Computed values

1. C12H16O7 (P-1, triclinic): r2SCAN+rVV10 electrons per atom (filled shells, C 2p) 2.6, band centre from the valence band top (filled shells, C 2p) -5.15 eV, electrons per atom (filled shells, H 1s) 0.7, band centre from the valence band top (filled shells, H 1s) -4.94 eV, electrons per atom (filled shells, O 2p) 4.4, band centre from the valence band top (filled shells, O 2p) -3.93 eV
2. Ca3Ga3Si (C2/m, monoclinic): DFT (r2SCAN) nearest neighbours (Ga–Si) 2.55 Å, nearest neighbours (Ga–Ga) 2.65 Å, nearest neighbours (Ca–Ga) 3.11 Å, nearest neighbours (Ca–Si) 3.11 Å
3. YPt3Al5 (Pnma, orthorhombic): DFT (r2SCAN) states at Fermi level with spin-orbit coupling 0.32 per eV per atom, cohesive energy with spin-orbit coupling 5.26 eV/atom
4. Zr2N2S (P63/mmc), (0001) surface, ending in half a plane of S over Zr: DFT (r2SCAN) surface energy 1.19 J/m²
5. tetragonal AlInP2 (100) [zincblende (110)]/orthorhombic BaTiO3 (010): r2SCAN+rVV10 with HSE06 band edges valence offset (film less substrate) 3.35 eV, conduction offset (film less substrate) 2.03 eV
6. Mg10AlSi8AsP20 (I-4, tetragonal), v_Mg^0 defect, Mg-rich: DFT (r2SCAN) defect formation energy 4.02 eV
7. (ClF2)(BF4) (P21/c): hybrid DFT (HSE06) calculated least direct gap 5.67 eV, calculated band gap with spin-orbit coupling 5.66 eV
8. Mg2Ni3As (R-3m, rhombohedral): DFT (r2SCAN) resistivity from phonons at 300 K (in the basal plane) 24.83 μΩ cm, resistivity from phonons at 300 K (along c) 7.633 μΩ cm, electron-phonon coupling constant λ 0.285, electrons' mean free path at 300 K 8.323 nm
9. TiNbB3 (Cmcm, orthorhombic): DFT (r2SCAN) permittivity at 633 nm (ε1) 3.3, permittivity at 633 nm (ε2) 21
10. Pt2Zn (I4/mmm, tetragonal): DFT (r2SCAN) electrons per atom (filled shells, Pt 5d) 9.2, band centre from the Fermi level (filled shells, Pt 5d) -3.14 eV, electrons per atom (filled shells, Zn 3d) 10, band centre from the Fermi level (filled shells, Zn 3d) -7.28 eV
11. Si0.56Zr0.23Sr0.16Mg0.05O0.648N0.761 glass: r2SCAN+rVV10 (remark: a learned potential made the glass) density 3.82 g/cm³
12. Mg6AuAl2 (P-62m, hexagonal): DFT (r2SCAN) volume 20.0 Å³ per atom
13. LiMgAl3Si9O24 (R3, rhombohedral): DFT (r2SCAN) volume 17.6 Å³ per atom
14. (11-1)-oriented CaBi4O9 surface (P2/c, monoclinic): r2SCAN+rVV10 surface energy 0.77 J/m²
15. Pt2TiIn (Pmmn, orthorhombic): DFT (r2SCAN) permittivity at 633 nm (ε1) 3.6, permittivity at 633 nm (ε2) 19
16. Fm-3m ThGe(100) on P63/mmc C(0001): r2SCAN+rVV10 work of separation 0.42 J/m², shortest distance across 3.65 Å, contact potential -0.46 eV
17. C14H8O2 (P21/c, monoclinic), at 0.5 GPa: HSE06+D3 calculated smallest direct gap 3.455 eV
18. ZnVF5 (P21/c, monoclinic): r2SCAN + SOC orbital moments (spins along b, V) -0.039 μB
19. Li2CrCl4 (C2/m, monoclinic): r2SCAN+U mean electron mass 3.00 electron masses
20. Ti3Zn2Cd (Cmmm, orthorhombic): PBEsol+SOC net moment 0.28 μB per atom
21. L12 CuAu3 (100)/tetragonal BaTiO3 (100) stack: r2SCAN+rVV10 with HSE06 band edges (remark: this method failed a lab check: a barrier's change between two metals on one substrate) electron barrier 0.151 eV, hole barrier 3.13 eV
22. CsCaBr3 (I4/mcm, tetragonal): r2SCAN+rVV10 shifted to the HSE06 gap refractive index at long wavelengths 1.74, electronic permittivity 3.03, refractive index at 589 nm 1.77, birefringence at long wavelengths 0.005, birefringence at 589 nm 0.005, Abbe number 35
23. BaSc4In5 (P4/mmm, tetragonal): DFT (r2SCAN) colour CIELAB (L*) 78, colour CIELAB (a*) -1, colour CIELAB (b*) 2, colour CIELAB (C*) 3
24. FrAs4O6Br (P6/mmm, hexagonal): r2SCAN+rVV10 nearest neighbours (As–O) 1.81 Å, nearest neighbours (Fr–O) 3.33 Å, nearest neighbours (As–Br) 3.56 Å
25. K0.5Na0.5TaO3/Sr0.5Pb0.5Zr0.5Ti0.5O3, coherently strained to (001)-oriented PbTiO3: a dielectric-dependent hybrid + SOC (remark: this method failed a lab check: barrier for electrons) electron barrier from the first layer into the second 0.550 eV
26. Fe56B24Si20 glass: DFT (r2SCAN) (remark: a learned potential made the glass) harmonic heat capacity (100 K) 0.236 J/(g K), harmonic heat capacity (150 K) 0.356 J/(g K), harmonic heat capacity (200 K) 0.435 J/(g K), harmonic heat capacity (250 K) 0.488 J/(g K), harmonic heat capacity (300 K) 0.523 J/(g K), harmonic heat capacity (400 K) 0.564 J/(g K)
27. LaFeNiAs2 (I-4m2, tetragonal): r2SCAN + SOC magnetic anisotropy constant -0.49 MJ/m³, magnetic anisotropy energy -0.28 meV per magnetic atom
28. Ba4PbTeBr2 (P2/m, monoclinic): hybrid DFT (HSE06) calculated band gap 0.00 eV
29. Bi2Sb2S3 (R-3m, rhombohedral): r2SCAN + SOC (remark: The undoped crystal's own electrons and holes change the coefficient by 10 μV/K or more up to 10¹⁸ per cm³ at 300 K, up to 10²⁰ at 600 K and up to 10²⁰ at 900 K, and the second set's often at heavier doping and lower temperature too. Those values, of which some even have their sign reversed, hang on the gap, and on giving electrons and holes the same relaxation time. r2SCAN usually makes a gap too narrow. HSE06 gives these bands a gap of 0.20 eV) undoped Seebeck coefficient (300 K) -12 μV/K, undoped Seebeck coefficient (600 K) -23 μV/K, undoped Seebeck coefficient (900 K) -38 μV/K
30. CrF3 (Pm-3m, cubic): r2SCAN+U shifted to the HSE06 gap onset of direct absorption at 10 per μm 6.85 eV, direct absorption at 589 nm 0.00 per μm, efficiency of an ideal solar cell 0.5 μm thick by direct absorption 0.0 %
31. BeSiP2 (I-42d, tetragonal), P_i defect: r2SCAN with HSE06 band edges (remark: further charges may be stable) zero phonon line (hole capture at charge -1) 1.22 eV, relaxation energy (hole capture at charge -1) 0.19 eV, mean phonon energy (hole capture at charge -1) 48 meV, lower bound on the Huang Rhys factor (hole capture at charge -1) 3.9, classical barrier to nonradiative capture (hole capture at charge -1) 1.45 eV, emission peak if radiative (hole capture at charge -1) 1.04 eV
32. Yb2AsI (R-3m, rhombohedral): r2SCAN+rVV10 nearest neighbours (Yb–As) 2.86 Å, nearest neighbours (Yb–I) 3.25 Å